Calculations on conduction electrons in RbZnBP2O8 (No. 2) with r2SCAN+SOC yield a thermoelectric power at 600 K and a carrier density of 1e+18 cm⁻³ of -510 uV/K, a thermoelectric power at 600 K and a carrier density of 1e+19 cm⁻³ of -314 uV/K and a thermoelectric power at 600 K and a carrier density of 1e+20 cm⁻³ of -136 uV/K.
With r2SCAN meta-GGA, we obtain for BaY2O4 (No. 62) an averaged Ba self-IFC of 121 N/m, an averaged Y self-IFC of 226 N/m and an averaged O self-IFC of 132 N/m.
With r2SCAN+U, we obtain for LaTi(PO4)2 (No. 5) (absolute temperature 300 K) a phononic part of the thermal conductivity for heat flow along the crystallographic a axis of 2.4 W/m·K, a κL,b of 3.5 W/m·K and a c-axis lattice thermal conductivity of 2.8 W/m·K.
With r2SCAN meta-GGA, we obtain for Lu2Sn2O7 (Fd-3m) a number of electrons in occupied 5p states per Sn atom of 0.9, an occupied Sn 5p band center relative to the valence band maximum of -3.74 eV, a number of electrons in occupied 2p states per O atom of 5.0 and an occupied O 2p band center relative to the valence band maximum of -2.23 eV.
With r2SCAN with HSE06's shift, we obtain for melt-quenched amorphous As0.45Se0.4Ge0.15 (remark: a learned potential made the glass; this method failed a lab check: Tauc gap, between like materials) a calculated optical band gap (Tauc) of 1.271 eV.
Calculations on WCr2Pt8 (No. 71) with r2SCAN meta-GGA yield an electric field gradient Vzz at W of 3.67 ×10²¹ V/m², an electric field gradient Vzz at Cr of -0.77 ×10²¹ V/m², a magnitude of e²qQ/h at the Cr site of 2.79 MHz and a highest Cr NQR frequency of 1.57 MHz.
Calculations on SnGeO4 (No. 65) with SevenNet-l3i5 (machine-learned potential) yield a V/N of 11.2 Å^3/atom.
Calculations on Hf4GaC3 (No. 166) with r2SCAN meta-GGA yield a magnetization M of 0.00 Bohr magnetons per atom.
With r2SCAN meta-GGA, we obtain for a random substitutional alloy of CdSiP0.75As1.25 (No. 122) an alloy mixing energy E_mix of 5.2 meV/atom, a regular-solution interaction parameter of 0.044 eV per shared site, a ρ_calc of 4.67 g/cm³ and a (V − V_Vegard)/V_Vegard of -0.1 %.
With r2SCAN meta-GGA, we obtain for SbO2 (No. 33) (absolute temperature 600 K) a frequency at 50% cumulative lattice thermal conductivity of 56 cm⁻¹ and a frequency at 90% cumulative lattice thermal conductivity of 228 cm⁻¹.
With r2SCAN meta-GGA, we obtain for Zr3VSe6 (No. 148) (remark: metallic, and in good metals electrons carry most of the heat) a Pugh ratio (K/G) of 1.33, a longitudinal sound velocity of 4.51 km/s, a speed of sound (transverse waves) of 2.77 km/s, a vm of 3.05 km/s, a TD of 320 K and a κL,min of 0.69 W/m·K.
Calculations on TlV2WO8 (No. 12) with r2SCAN+U yield a V-projected spin moment magnitude from a calculation with spin-orbit coupling of 0.18 μB, a W-projected spin moment magnitude from a calculation with spin-orbit coupling of 0.33 μB and a net spin moment with SOC of 0.98 μB per formula unit.
With r2SCAN meta-GGA, we obtain for La8Al (No. 139) an enthalpy of formation of -0.05 eV per atom.
Calculations on Cd3Zn13O16 (No. 25) with PBE0 yield an enthalpy of formation of -1.43 eV per atom.
Calculations on Li3Mn2Cl8 (No. 12) with r2SCAN meta-GGA yield a Curie temperature (Tc) of 95 K, a TMF of 118 K, a ΘCW of 118 K and a bandwidth of the spin-wave dispersion of 24 meV.
With r2SCAN meta-GGA, we obtain for alpha-SrAl2O4 (-1.5% equibiaxial strain in (010)) an absorption edge at α = 10 μm⁻¹ of 6.458 eV, a spectral reflectance at 589 nm of 6.394 %, a real refractive index (589 nm) of 1.677, an Im(ñ) at 589 nm of 0.000 and a real refractive index (193 nm) of 2.002. In the lab, unstrained SrAl2O4 (P21) shows a refractive index of 1.663 (at 589 nm, greatest principal value).
With r2SCAN, from the optical spectrum, we obtain for Y4CoCu3 (No. 6) (wavelength: 555, thickness: 200) a Drude plasma frequency of 2.19 eV.
With r2SCAN meta-GGA, we obtain for SrMg7Zn5 (No. 44) (remark: metallic, and in good metals electrons carry most of the heat) a Pugh ratio (K/G) of 1.50, a longitudinal sound velocity of 4.97 km/s, a speed of sound (transverse waves) of 2.95 km/s, a vm of 3.27 km/s, a TD of 359 K and a κL,min of 0.82 W/m·K.
With r2SCAN meta-GGA, we obtain for Au2GaAl3 (No. 115) a bulk elastic modulus of 115 GPa.
With r2SCAN+SOC, we obtain for MnCoSb (P4/nmm) a magnetic polarization J (spin only) of 1.18 T. When MnCoSb (Fm-3m superstructure of C1b) is measured, the saturation moment per atom is 1.27 μB (stoichiometric bulk sample).
With r2SCAN meta-GGA, we obtain for vacancy-assisted diffusion of substitutional Se on Si sites in 3C-SiC (singly positive, unpaired electrons: 1) a migration barrier for 3D diffusion of 6.14 eV and a highest transition-state energy among solute hops of 5.54 eV.
Calculations on Sr3Al4O9 (No. 2) with HSE06 hybrid DFT yield a calculated lowest direct bandgap of 5.69 eV and a calculated band gap with SOC of 5.56 eV.
With HSE06 hybrid DFT, we obtain for NZP-type NaZr2(AsO4)3 a calculated lowest direct bandgap of 5.98 eV and a calculated band gap with SOC of 5.98 eV.
Calculations on CoBrF (No. 12) with r2SCAN+U+rVV10 yield an electric field gradient Vzz at Co of 7.73 ×10²¹ V/m², an EFG asymmetry parameter η at the Co site of 0.28, a magnitude of e²qQ/h at the Co site of 78.5 MHz, a highest Co NQR frequency of 16.7 MHz, an electric field gradient Vzz at Br of -5.39 ×10²¹ V/m² and an EFG asymmetry parameter η at the Br site of 0.54.